First-principles data

Compound  Symmetry  Case  Theory  Remark  Result
Sr2Ga2Al  C2/m  -  r2SCAN  metallic, and in good metals electrons carry most of the heat  bulk over shear modulus 1.51; longitudinal sound speed 4.19 km/s; transverse sound speed 2.48 km/s; mean sound speed 2.75 km/s; Debye temperature 273 K; minimum lattice thermal conductivity 0.57 W/(m K)
HfRh3B  Pm-3m  (100) surface  r2SCAN  -  work function 4.11 eV
CuPd<sub>2</sub>Zn  P-1, triclinic  -  PBEsol  -  density of states within about 0.4 eV of the Fermi level 0.449 states/eV per atom
Ag<sub>2</sub>Cl<sub>8</sub>PuSr  P-1, triclinic  -  r²SCAN+rVV10  -  volume 27.3 Å³ per atom
Mn5PdS8  F-43m  -  r2SCAN  -  interband ε2 (3 eV) 9.1; interband ε2 (5 eV) 5.2
ZrNbGe  P4/nmm  -  r2SCAN  -  interband ε2 (3 eV) 19; interband ε2 (5 eV) 8.5
Ru<sub>2</sub>TaZr  Fm-3m, cubic  -  r2SCAN  -  net moment 0.08 μB per atom
AgAuScY  F-43m, cubic  O<sub>i</sub><sup>×</sup> defect, 32-atom cell, from the pure elements  HSE06  doubtful: it includes the strain energy of another functional's geometry  defect formation energy -3.62 eV
Se<sub>3</sub>Sn<sub>2</sub>Sr  Immm, orthorhombic  -  r2SCAN  -  highest zone-centre vibration of the computed cell 172.6 cm⁻¹
PdRh<sub>2</sub>Sc<sub>4</sub>Sn  R-3m, rhombohedral  -  r2SCAN  -  field gradient Vzz (Rh) -0.05 ×10²¹ V/m²; field gradient's asymmetry (Rh) 0.00; field gradient Vzz (Pd) 1.40 ×10²¹ V/m²; field gradient's asymmetry (Pd) 0.00; quadrupole coupling size (Pd) 22.4 MHz; highest NQR line (Pd) 6.71 MHz
stannite copper cadmium tin sulfide  I-42m, tetragonal  n-type carriers  r²SCAN + SOC  The undoped crystal's own electrons and holes change the coefficient by 10 μV/K or more up to 10¹⁸ per cm³ at 600 K and up to 10¹⁹ at 900 K, and the second set's often at heavier doping and lower temperature too. Those values hang on the gap, and on giving electrons and holes the same relaxation time. r2SCAN usually makes a gap too narrow. HSE06 gives these bands a gap of 1.07 eV  highest power factor over relaxation time (with a coefficient of at least 100 microvolt per K, 600 K) 3.1 ×10¹⁰ W/(m K² s); highest power factor over relaxation time (with a coefficient of at least 100 microvolt per K, 900 K) 6.4 ×10¹⁰ W/(m K² s)
Ga<sub>4</sub>Gd<sub>2</sub>InPt<sub>3</sub>  Cmc2<sub>1</sub>, orthorhombic  -  r2SCAN  -  states at Fermi level with spin-orbit coupling 0.42 per eV per atom